Calculated properties

compound, space group, case, method, remark, calculated band gap [eV], observed
NbAmCa2O6, Pc, -, HSE06, -, 3.19, -
Fe2P-type Pd2Si, -, "+2% biaxial strain in the (10-10) plane, other dimensions held", r2SCAN, -, 0.00, "unstrained Pd2Si (P-62m): band gap = 0 eV (a metal, no gap)"
YbTlSe2, R-3m, -, r2SCAN+rVV10, -, 0.00, -
Ru6Ti2B, Fm-3m, -, SCAN+rVV10, -, 0.00, -
MnN2Cl2, C2/m, -, r2SCAN+rVV10, -, 3.34, -
VO2, Cmcm, "+2.25% biaxial strain in the (001) plane, other dimensions held", PBEsol, -, 0.00, "unstrained VO2 (phase not stated): band gap = 0.67 eV (semiconducting state, below transition)"
ordered ZrSe0.5S1.5, Pmn21, -, HSE06, -, 1.53, -
PmPr2K3O6, C2/m, -, HSE06, 4f levels left out, 5.11, -
BaSr3Bi2O, I4mm, -, HSE06, -, 1.25, -
CdAuCsTe2, Cmme, -, HSE06, -, 2.56, -
ordered Hg0.75Cd0.25Se, I-42m, -, HSE06, -, 0.23, -
CuGaO2, C2/m, -, HSE06, -, 2.42, "CuGaO2 (phase not stated): optical gap = 3.6 eV (direct absorption edge, at F and L points)"
V3C, Pmmn, -, HSE06, -, 0.00, -
Ca4PBiO, I4mm, -, DD-r2SCANH, -, 2.01, -
Y4PdCu3, Pmm2, -, r2SCAN, -, 0.00, -
PdBaGe3, -, "(100)-oriented film, about 9 Å thick, with Ni for the outermost Pd", HSEsol, -, 0.00, -
Y5Ru2Au, I4/mcm, -, r2SCAN, -, 0.00, -
ZrMo3CN3, P3m1, on the lattice of TiMo3CN3, PBEsol+DMFT, -, 0.00, -
TiHfGeO6, P21/c, -, r2SCAN, -, 3.43, -
Co4Fe5Si3, Imm2, -, PBEsol, -, 0.00, -
Zn4KAs3, R-3m, -, HSE06, -, 0.68, -
CaMnSn2Br8, P2/m, -, r2SCAN+U+rVV10, -, 2.79, -
Ca2Se3, I41md, -, HSE06, -, 0.86, -
Ra3Ge2Si2Se, Pnma, -, HSE06, -, 1.83, -